Simulation summary

SrBi2S4 (R-3m) by mBEEF (remark: doubtful: it includes the strain energy of another functional's geometry) => E_f -0.9 eV per atom
Rb2MnO4 (Pnma, no. 62) by r2SCAN+U => net magnetization 0.1 μB per atom
CrMoS4 (P-6m2, no. 187), calculated at 600 K by r2SCAN+rVV10 => lattice thermal conductivity 25 W/(m·K), lattice thermal conductivity κl in the absence of isotopic disorder 26 W/(m·K), κ_lat (grain size 100 nm) 15 W/(m·K), lattice component of thermal diffusivity 11 mm²/s, CV 2.24 MJ/(m³ K), heat-capacity-weighted phonon–phonon linewidth in per cent of frequency 0.64
HgTl2PbBr4 (C2/m), -1.5% biaxial strain in the (100) plane by WC => mh* (harmonic average over directions) 0.448 m_e
LaCo2SnN (Cmcm) by DFT-r2SCAN => largest local spin moment inside an integration sphere 1.11 μB, ΔE (lowest non-altermagnetic order minus lowest altermagnetic order) -52 meV per magnetic atom
Na5Li3O4 (P-43m) by PBEsol+D3(BJ) => average volume per atom 12 Å³/atom
YAg2Si2(112) surface (I4/mmm, no. 139), Si-terminated, with YAg2 beneath by DFT-r2SCAN => specific surface energy 1.1 J/m^2
Ba4PI2Br (P2/m, no. 10) by r2SCAN+rVV10 => interband imaginary permittivity ε″ at 0.5 eV 18, interband imaginary permittivity ε″ at 0.75 eV 8.8, interband imaginary permittivity ε″ at 1 eV 3.1, interband imaginary permittivity ε″ at 1.25 eV 1.7, interband imaginary permittivity ε″ at 1.5 eV 1.1, interband imaginary permittivity ε″ at 2 eV 0.60
hexagonal MoS2(0001) deposited on NaN3(11-20) by r2SCAN+rVV10 with HSE06 band edges => valence-band edge of MoS2 above that of NaN3 0.0651 eV, conduction-band edge of MoS2 above that of NaN3 -3.72 eV
zirconium-aluminum-oxygen glass (18.2 at.% Zr, 18.2 at.% Al and 63.6 at.% O), interstitial Ag atom (Ag_i) by DFT-HSE06 (remark: this method missed its lab check; a learned potential made the glass; only 3 of 6 sites gave a value; often inside a band) => 1σ site-to-site variation in the vertical trap level above EV, charge state change +1 to +2 0.04 eV
CaFe3(CO3)4 (R3) by r2SCAN+U and HSE06 => ion-clamped dielectric constant 2.99, ε0 − ε∞ 6.76, refractive index 1.73, birefringence 0.205, R (below Eg) 0.071, optical polarizability 20.2 Å³ per formula unit
La10Ga3Bi3 (P-62m, no. 189) by DFT-r2SCAN => ρλ figure of merit along the worst transport axis 69.9 ×10⁻¹⁶ Ω m²
PtRh2Ga (Cmmm) by MS-PBEl => electronic density of states near the Fermi level (within about 0.2 eV) 0.715 states/eV per atom, Fermi velocity averaged over the Fermi surface 4.988 10⁵ m/s
CuAg5Au2 (Pbam) by DFT-r2SCAN => E_f 0.0 eV per atom
FeS6F2 (P-1, no. 2) by r2SCAN+rVV10 => bulk modulus 23 GPa
Ba3P4(100) surface (Fdd2, no. 43), P-terminated, with P and Ba beneath, from the bulk band edges by DFT-HSE06 => surface ionization potential (IP) 3.1 eV
ordered Hf0.5Zr0.5O2 (P-1, no. 2), mobile electrons by HSE06 with spin–orbit coupling => S at carrier concentration 1e+18 cm⁻³ and T = 600 K -676 uV/K, S at carrier concentration 1e+19 cm⁻³ and T = 600 K -478 uV/K, S at carrier concentration 1e+20 cm⁻³ and T = 600 K -284 uV/K, S at carrier concentration 1e+21 cm⁻³ and T = 600 K -116 uV/K
Sr2CuInO3S (P4/nmm, no. 129) by DFT-r2SCAN => In–O nearest-neighbor distance 2.08 Å, Sr–O nearest-neighbor distance 2.36 Å, Cu–S nearest-neighbor distance 2.43 Å
alpha-K3NiO2 by DFT-r2SCAN => E_f -1.2 eV per atom
Y3AlO6 (Cmc21, no. 36), F incorporated on the O sublattice (FO), Wyckoff position 8b at (0.16, 0.02, 0.27) by r2SCAN with HSE06 band edges (remark: further charges may be stable) => number of unpaired electrons in the +1 charge state 0.00, number of unpaired electrons in the 0 charge state 1
TiVAu (P4/nmm) by DFT-r2SCAN => average vanadium spin moment with its induced spin polarisation included 1.84 μB
NaLiNpF6 (P-31c, no. 163) by DFT-r2SCAN => energy above the convex hull 65 meV per atom, cohesive energy per atom 4.93 eV per atom, D_calc 5.05 g/cm^3
Na3LiTi2Se6 (C2/m, no. 12) by DFT-HSE06 => calculated direct gap Eg^dir 1.64 eV, calculated Eg (with SOC) 1.23 eV, calculated minimum direct band gap with spin-orbit coupling 1.51 eV
TiO(SeO4) (C2/c, no. 15) by DFT-HSE06 => ion-clamped dielectric constant 3.77, refractive index 1.94, birefringence 0.232, R (below Eg) 0.102, optical polarizability 10.5 Å³ per formula unit
ZnMnF4 (I41md) by r2SCAN+U => D_calc 4.40 g/cm^3, decomposition energy (negative if stable) 6 meV per atom
ReGe2 (C2/m, no. 12) by DFT-r2SCAN => bulk modulus 172 GPa
Ba2Mg3Si (R-3m, no. 166) by DFT-PBEsol => lowest ω_opt(Γ) (< 0 if imaginary) 62.88 cm⁻¹, ab-plane electron-phonon resistivity at 300 K 82.02 micro-ohm cm, phonon contribution to the c-axis resistivity at 300 K 31.89 micro-ohm cm, EPC constant λ 0.577, electron mean free path at 300 K 3.888 nm
Pt(100)/NiSb2(110) interface, lattice match 4 by r2SCAN+rVV10 => separation work 3.64 J/m^2, shortest nearest-neighbour distance across the interface 2.58 Å, contact potential difference Φ(Pt) − Φ(NiSb2) 1.03 eV
PtCu2Al (I-4m2, no. 119), neutral vacant Pt site (VPt), 32-atom supercell by DFT-r2SCAN => electronic density of states near the Fermi level (within about 0.4 eV) 0.332 states/eV per atom
Ca3HfTiO7 (I4mm, no. 107), at a pressure of 12 GPa by GW (G0W0 from r2SCAN) => calculated minimum vertical band gap 4.262 eV
Y9Mg3C2 (P-3m1, no. 164) by DFT-r2SCAN (remark: metallic, and in good metals electrons carry most of the heat) => ratio of bulk modulus to shear modulus 2.11, speed of longitudinal sound waves 4.70 km s⁻¹, transverse wave speed cT 2.53 km s⁻¹, average speed of sound 2.82 km s⁻¹, ΘD 281 K, minimum lattice contribution to the thermal conductivity 0.60 W/(m·K)
MgSb2O6 (P42/mnm, no. 136), inner-shell 2p3/2 electrons of Mg atoms by DFT-HSE06 => core-electron binding energy (CEBE) measured from the VB top 46.66 eV